With GGA-PBEsol, we obtain for CoCuAl5 in Cm a conventional cell volume (14 atoms) of 196.2 Å³ and a volume per atom of 14.02 Å³.
With GGA-PBE, we obtain for YUO₄ in No. 70 a conventional cell volume of 625.0 Å³, a number of formula units Z of 8 and a volume per atom of 13.02 Å³.
With GGA-PBEsol, we obtain for MoInO4 in Cmmm a unit-cell volume of 144.0 Å³ and a number of formula units Z of 2.
Calculations on CdZn₇P₁₆ in No. 5 with r²SCAN yield a unit-cell volume (96 atoms) of 1928 Å³.
With GGA-PBE, we obtain for Sc₂InGaO₆ in No. 146 a cell volume (hexagonal axes) of 355.2 Å³ and a number of formula units Z of 3.
Calculations on Heusler Mn₂VGa with r2SCANh yield a unit cell volume of 234.1 Å³ and a number of formula units Z of 4.
Calculations on Ti₄Mn₂Rh₄Au₂Al₃Ga in No. 42 with r²SCAN yield a volume of the conventional unit cell of 906.5 Å³ and a number of formula units Z of 4.
With r²SCAN, we obtain for Dy2PdCu in P21/m a cell volume (Z = 2) of 172.6 Å³.
With GGA-PBEsol, we obtain for cobalt disilicide in No. 139 a volume of the unit cell of 70.65 Å³ and a number of formula units Z of 2.
Calculations on Li₅Fe₃Al₂O₁₀ in No. 6 with r2SCAN+U yield a unit cell volume of 210.6 Å³, a number of formula units Z of 1 and a volume per atom of 10.53 Å³.
Calculations on BSe in Fmm2 with HSE06+D3 yield a unit cell volume of 265.2 Å³ and a number of atoms in the cell of 16.
Calculations on Zn₅Ag in No. 123 with r²SCAN yield a volume of the unit cell of 88.23 Å³ and a number of atoms in the cell of 6.
Calculations on 3R-niobium(IV) sulfide in No. 160 with rev-vdW-DF2 yield a volume of the unit cell (hexagonal axes) of 175.1 Å³ and a number of atoms in the cell of 9.
Calculations on Ba₃LaAg₄ in No. 123 with PET-OMat-S (machine-learned potential) yield a unit cell volume of 266.7 Å³, a number of formula units Z of 1 and a volume per atom of 33.33 Å³.
Calculations on CsCuHg₂Si₂Te₆ in No. 2 with r2SCAN+rVV10 yield a cell volume V of 820.1 Å³ and a number of atoms in the cell of 24.
Calculations on LiZrRhSn in F-43m with GGA-PBEsol yield a unit cell volume (Z = 4) of 261.5 Å³.
With GGA-PBEsol, we obtain for rock-salt NaBr in Fm-3m a volume of the conventional unit cell of 207.6 Å³, a number of atoms in the cell of 8 and a volume per atom of 25.95 Å³.
With EAM (force field), we obtain for Ag₂Al in No. 11 (remark: doubtful: it relaxed to a cell whose proportions differ from the given one's by over 8%) a volume of the unit cell of 101.2 Å³ and a number of formula units Z of 2.
Calculations on HfIr3 in Pm-3m with GGA-PBE yield a unit cell volume (Z = 1) of 62.27 Å³.
With BEEF-vdW, we obtain for dibarium diphosphate in No. 12 a conventional cell volume of 379.4 Å³ and a number of atoms in the cell of 22.
Calculations on Hf₆IrTe₂ in No. 189 with r²SCAN yield a cell volume V (Z = 1) of 188.9 Å³ and a volume per atom of 20.99 Å³.
Calculations on LuPaO₄ in No. 123 with r²SCAN yield a unit cell volume (6 atoms) of 75.18 Å³.
With GGA-PBE, we obtain for Au₂CuSn₃ in No. 12 a cell volume V of 535.3 Å³ and a number of atoms in the cell of 24.
Calculations on elemental tin in No. 205 with PET-OMat-S (machine-learned potential) yield a cell volume of 227.3 Å³ and a number of atoms in the cell of 8.